1. Nb2Hf3Ge3 (space group #193): DFT-r2SCAN number of 5d electrons per hafnium atom in filled states 3.1, barycentre of the filled part of the Hf 5d band referenced to the Fermi energy -2.45 eV, number of 4d electrons per niobium atom in filled states 4.3, barycentre of the filled part of the Nb 4d band referenced to the Fermi energy -2.50 eV, number of 4s electrons per germanium atom in filled states 1.2, barycentre of the filled part of the Ge 4s band referenced to the Fermi energy -9.64 eV
2. CuGaTeSe (space group Cc), Te vacancy, in the growth that favours it most: r2SCAN+rVV10 with HSE06 band edges (remark: further charges may be stable) charge-state -4 formation energy (E_F at the VB maximum) 7.40 eV
3. CuCrO4 (space group Imma): r2SCAN+rVV10 energy above the convex hull 46 meV/atom, cohesive energy (E_coh) 4.64 eV per atom, ρ 4.31 g/cm³
4. Zn2Ag4Y3 (space group #38): DFT-r2SCAN ε_1 at 633 nm -0.36, absorptive part ε_2 of the complex permittivity for 633 nm light 18
5. MgFe3P4O14 (space group #14): r2SCAN+U splitting between the top valence band and the next same-spin band 0.00 eV, absolute energy difference between the majority- and minority-spin VBMs 0.80 eV
6. Sc3Sb2Se (space group Immm): DFT-PBEsol compression modulus 77 GPa
7. HgAg2GeSeS3 (space group #31): r2SCAN+rVV10 ρ 5.90 g/cm³, energy relative to the most stable decomposition products 19 meV/atom, cohesive energy (E_coh) 3.15 eV per atom
8. CaY2Ni4Ga2 (space group C2/m): DFT-r2SCAN (remark: metallic, and in good metals electrons carry most of the heat) B/G 2.72, longitudinal sound velocity v_L 4.79 km s⁻¹, transverse speed of sound 2.38 km s⁻¹, v_m 2.67 km s⁻¹, Debye temperature θ_D 304 K, κ_ph,min 0.78 W/(m K)
9. HfCu2Te2Se (space group #12): DFT-r2SCAN valence-band separation E_v1 − E_v2 0.44 eV
10. Sn3Rh2Y3 (space group #189): DFT-r2SCAN average partial charge on yttrium by Bader partitioning 1.64 e, average partial charge on rhodium by Bader partitioning -1.49 e, average partial charge on tin by Bader partitioning -0.64 e
11. Al7Pt3 (space group #229): DFT-r2SCAN V/N 16.6 Å^3/atom
12. GaMo2C MAX phase (space group #194), ε = -2.4% along [0001], all other strain components zero: rSCAN average DOS within approximately ±0.2 eV of the Fermi level 0.531 states/eV per atom